TiO₂(B) was studied in vdW-DF3-opt2, where its unit cell volume equals 286.7 Å³ and its number of atoms in the cell equals 24.

MgCoGe (space group #129) was studied in r2SCAN+rVV10, where its unit cell volume (6 atoms) equals 90.18 Å³ and its volume per atom equals 15.03 Å³.

Within DFT (PBEsol), AcGaF₆ (space group #166) is found to have a cell volume (hexagonal axes, 24 atoms) of 303.7 Å³ and a volume per atom of 12.66 Å³.

Within DFT (PBE), BaPbRu2O6 (space group I-42m) is found to have a volume of the conventional unit cell (Z = 2) of 260.9 Å³ and a volume per atom of 13.04 Å³.